We ran r2SCAN on LiPtBi$_{2}$ in P$\bar{3}$m1 and found that its ε″ (interband, 0.5 eV) is 30, its ε″ (interband, 0.75 eV) is 32, its ε″ (interband, 1 eV) is 26, its ε″ (interband, 1.25 eV) is 34, its ε″ (interband, 1.5 eV) is 34 and its ε″ (interband, 2 eV) is 24.
We ran HSE06 on migration of the H interstitial in diamond-cubic germanium in Fd$\bar{3}$m (1+ charge state) and found that its 3D migration energy barrier E$_{m}$ is 0.59 eV.
We ran r2SCAN on Pb$_{2}$MgZnSe$_{4}$ in Pmmm and found that its cell volume per atom is 25 Å3/atom.
We ran vdW-DF-cx on TiNiGa in P-62m (+1% biaxial strain in the (10-10) plane, other dimensions held) and found that its DOS within ~0.2 eV of E$_{F}$ is 0.669 states/eV per atom.
When LiScIrSb in F$\bar{4}$3m is calculated with r2SCAN shifted to the HSE06 gap, the α$_{direct}$ at λ = 589 nm is 16 per μm and the η$_{max}$ of an ideal 0.5 μm thick solar cell (direct transitions only) is 27.6 %.
We ran r2SCAN on BaMgTe$_{2}$O$_{7}$ in Ama2 and found that its u$_{rms}$(Te) along a at 298 K is 0.064 Å, its rms displacement of Te along the b axis at 298 K is 0.073 Å, its u$_{rms}$ of Te along c at 298 K is 0.066 Å, its u$_{rms}$(O) along a at 298 K is 0.090 Å, its rms displacement of O along the b axis at 298 K is 0.101 Å and its u$_{rms}$ of O along c at 298 K is 0.082 Å.
We ran r2SCAN+rVV10 shifted to the HSE06 gap on Sr(SH)Br in P6$_{3}$mc and found that its long-wavelength refractive index is 1.79, its high-frequency dielectric constant is 3.22, its 589 nm refractive index is 1.83, its zero-frequency electronic birefringence Δn(0) is 0.022, its birefringence value (Δn) at λ = 589 nm is 0.027 and its Abbe value is 32.
We ran r2SCAN on the cubic scandium oxide(110) surface in Ia$\bar{3}$ (top layer Sc, then 3 O and, on the other side, top layer ScO$_{2}$, then Sc$_{2}$O$_{2}$) and found that its mean specific surface energy is 1.46 J/m², its offset of occupied surface levels above the VB edge is 0.30 eV, its unoccupied surface-state depth (E$_{c}$ − E$_{ss}$) is 0.21 eV and its mean direction-averaged surface stress (tensile positive) is 0.7 N/m.
When Ca3Pd8Zn in R3m is calculated with r2SCAN, the real dielectric function ε$_{1}$(633 nm) is -6.5 and the imaginary part of the dielectric constant at a wavelength of 633 nm is 15.
When Al on Zn's site in Cu2ZnSiTeS3 in Cm (in the growth that favours it most) is calculated with r2SCAN with HSE06 band edges (remark: further charges may be stable), the formation energy at the VBM for charge state +1 is 0.14 eV, the formation energy at the VBM for charge state 0 is 1.67 eV and the formation energy at the VBM for charge state -1 is 3.05 eV.
We ran r2SCAN on CrB-type scandium monosilicide and found that its E$_{form}$ is -0.9 eV/atom.
We ran r2SCAN on Yb$_{2}$PdGe$_{6}$ in Cmce and found that its ε″ (interband, 3 eV) is 17 and its ε″ (interband, 5 eV) is 9.4.
When C$_{3}$H$_{3}$BrN$_{2}$ in P2$_{1}$/c is calculated with r2SCAN+rVV10 shifted to the HSE06 gap, the energy at which direct absorption first reaches 1 per micrometre is 5.29 eV, the computed excess of the optical onset over the energy gap is 0.08 eV, the energy at which direct absorption first reaches 10 per micrometre is 5.41 eV, the α$_{direct}$ at λ = 589 nm is 0.00 per μm and the η$_{max}$ of an ideal 0.5 μm thick solar cell (direct transitions only) is 0.0 %.
We ran r2SCAN on K$_{3}$Ca$_{2}$RhO$_{6}$ in C2/m and found that its a-axis electron effective mass is 3.0 m₀ and its conduction-band effective mass along b is 14 m₀.
When glassy Al$_{2}$O$_{3}$–CaO–SiO$_{2}$ (35.1 mol% Al$_{2}$O$_{3}$, 47.3 mol% CaO, 17.6 mol% SiO$_{2}$) is calculated with r2SCAN+rVV10 (remark: a learned potential made the glass), the specific mass is 2.89 g/cc.
We ran r2SCAN on α-Zr$_{5}$Si$_{4}$ and found that its resistivity ρ$_{a}$ at T = 300 K is 67 uOhm cm and its resistivity ρ$_{c}$ at T = 300 K is 150 uOhm cm.
We ran r2SCAN on Hf2Fe in Fd-3m and found that its highest spin moment in any atom-centred sphere is 2.15 Bohr magnetons and its min E(other magnetic orders) − min E(altermagnetic orders) is -60 meV per magnetic atom.
We ran r2SCAN+rVV10 with HSE06 band edges on the point defect $\mathrm{Te_{i}}$ in BaCa$_{5}$Te$_{6}$ in C2/m and found that its number of unpaired electrons (q = +1) is 1 and its number of unpaired electrons (q = 0) is 0.00.
We ran r2SCAN on CsKNaLiTe$_{2}$ in Pmm2 and found that its mean electronic dielectric constant ε$_{∞}$ is 4.010 and its long-wavelength refractive index n$_{∞}$ averaged over polarisation directions is 2.002.
We ran r2SCAN on Ni2B in P-1 and found that its ε″ (interband, 0.5 eV) is 50, its ε″ (interband, 0.75 eV) is 43, its ε″ (interband, 1 eV) is 34, its ε″ (interband, 1.25 eV) is 28, its ε″ (interband, 1.5 eV) is 23 and its ε″ (interband, 2 eV) is 18.
We ran r2SCAN+U+rVV10 on KSrMnCl$_{6}$ in C2/c and found that its cell volume per atom is 29 Å3/atom.
When Pt$_{2}$Te$_{3}$Se in C2/m is calculated with r2SCAN+rVV10, the single-crystal elastic constant C46 is 3.7 GPa.
We ran r2SCAN+rVV10 on Ba$_{3}$LaZr$_{2}$Ti$_{2}$N$_{8}$ in Pm and found that its energy width ΔE of the transparent range above the lowest plasmon resonance is 0.00 eV, its bandwidth of hyperbolic dispersion is 0.16 eV, its CIE 1976 a,b chroma is 7, its perceptual lightness L* is 56, its CIE a* is -3 and its CIE b* is -6.
We ran r2SCAN+rVV10 on Cs$_{11}$RbO$_{3}$ in Pmn2$_{1}$ and found that its EFG V$_{zz}$ (Rb) is 1.01 ×10²¹ V/m², its asymmetry parameter of the electric field gradient at Rb is 0.40, its size of the Rb NMR quadrupolar coupling C$_{Q}$ is 3.27 MHz and its highest Rb NQR frequency is 1.68 MHz.